First-principles data

Task: estimate the MS0 result for ordered InGa₀.₅Al₀.₅O₃ (R-3).
Answer: unit-cell volume (hexagonal axes, 30 atoms) 317.2 Å³

Task: estimate the r²SCAN+rVV10 result for PdPbBr₆ (R-3m).
Answer: unit-cell volume (hexagonal axes, Z = 3) 765.0 Å³ and volume per atom 31.87 Å³

Q: What does r²SCAN give for Mn₂Pd₃Sb (P-3m1)?
A: The unit-cell volume is 193.4 Å³ and the number of atoms in the cell is 12.

Task: estimate the PBEsol result for TbCo₂B₂ (I4/mmm) (remark: not the ground state).
Answer: unit-cell volume 112.8 Å³ and number of formula units Z 2

Q: What does r²SCAN0 give for PbCl2-type BaBrCl (Pnma)?
A: The unit-cell volume is 402.4 Å³, the number of formula units Z is 4 and the volume per atom is 33.53 Å³.

Q: What does PBEsol give for Ga₂BN₃ (R3)?
A: The unit-cell volume (hexagonal axes, Z = 6) is 336.1 Å³ and the volume per atom is 9.335 Å³.

Q: What does PBEsol give for MgCd₂ZnO₄ (P3m1)?
A: The unit-cell volume is 111.2 Å³ and the number of formula units Z is 1.

Q: What does PBE give for RuFe2Ni (P4/mmm)?
A: The unit-cell volume is 49.47 Å³ and the number of formula units Z is 1.

Task: estimate the HSE06 result for La₂RhSe (R-3m).
Answer: unit-cell volume (hexagonal axes, 12 atoms) 331.1 Å³

Task: estimate the r²SCAN result for Ba₂PtZnN (P4/mmm).
Answer: unit-cell volume (5 atoms) 131.0 Å³ and volume per atom 26.20 Å³

Task: estimate the r²SCAN+U result for CoMn₂F₆ (C2/m).
Answer: unit-cell volume (18 atoms) 211.7 Å³

Q: What does HSE06+D3(BJ) give for TiSn2NbSe8 (P3m1)?
A: The unit-cell volume is 269.5 Å³, the number of formula units Z is 1 and the volume per atom is 22.46 Å³.

Task: estimate the PBEsol result for LiCs₃BrICl₂ (P4/mmm).
Answer: unit-cell volume 340.9 Å³ and number of formula units Z 1

Q: What does MACE-MPA-0 (machine-learned potential) give for AsTaO₄ (Cmmm)?
A: The unit-cell volume (12 atoms) is 150.2 Å³.

Task: estimate the r²SCAN result for AgNi2IO6 (R3) (remark: not the ground state).
Answer: unit-cell volume (hexagonal axes, 30 atoms) 345.5 Å³

Task: estimate the r²SCAN+rVV10 result for CuAl₅Se₈ (F-43m).
Answer: unit-cell volume 1160 Å³ and number of formula units Z 4

Q: What does PET-OMat-S (machine-learned potential) give for Ca₂NiIn (P4/mmm)?
A: The unit-cell volume is 97.56 Å³ and the number of atoms in the cell is 4.

Task: estimate the HSE06 result for zinc orthovanadate (Zn₃V₂O₈) (P-1).
Answer: unit-cell volume (13 atoms) 163.6 Å³

Task: estimate the PBE result for CsSrGe₂ (Pmmn).
Answer: unit-cell volume (8 atoms) 283.4 Å³ and volume per atom 35.42 Å³

Task: estimate the PBEsol result for InGaN2 (Cm).
Answer: unit-cell volume 319.3 Å³ and number of formula units Z 6

Q: What does r²SCAN give for ZnTi₄N₃ (P6₃/mmc)?
A: The unit-cell volume (16 atoms) is 179.4 Å³.

Q: What does r²SCAN give for ordered PbS₀.₅Te₀.₅ (Pmm2)?
A: The unit-cell volume (4 atoms) is 127.7 Å³.

Q: What does SevenNet-l3i5 (machine-learned potential) give for Pb2HfTiO6 (Amm2)?
A: The unit-cell volume (20 atoms) is 278.8 Å³.

Q: What does LDA give for germyl chloride (GeH₃Cl) (Cmc2₁)?
A: The unit-cell volume (20 atoms) is 267.7 Å³.

Task: estimate the r²SCAN result for KLi₂Sb (Pmmn).
Answer: unit-cell volume (8 atoms) 219.9 Å³ and volume per atom 27.48 Å³

Task: estimate the LDA result for CdZn₅Se₆ (P3m1).
Answer: unit-cell volume (Z = 1) 269.3 Å³

Task: estimate the PBEsol result for Rb₂PN₅ (Fmmm).
Answer: unit-cell volume (32 atoms) 627.8 Å³ and volume per atom 19.62 Å³

Q: What does r²SCAN give for RaGaGe3H (R3m)?
A: The unit-cell volume (hexagonal axes, Z = 3) is 412.4 Å³ and the volume per atom is 22.91 Å³.

Q: What does r²SCAN give for Ga₅AlN₄Sb₂ (Pmm2)?
A: The unit-cell volume is 185.9 Å³, the number of formula units Z is 1 and the volume per atom is 15.49 Å³.

Q: What does PBEsol give for MgZnO₂ (R-3m)?
A: The unit-cell volume (hexagonal axes) is 114.4 Å³, the number of formula units Z is 3 and the volume per atom is 9.533 Å³.

Q: What does SevenNet-l3i5 (machine-learned potential) give for CoNiIn (P3m1)?
A: The unit-cell volume (Z = 2) is 84.44 Å³.

Task: estimate the r²SCAN+U result for Ta₂VO₆ (P4₂/mnm).
Answer: unit-cell volume 209.0 Å³ and number of formula units Z 2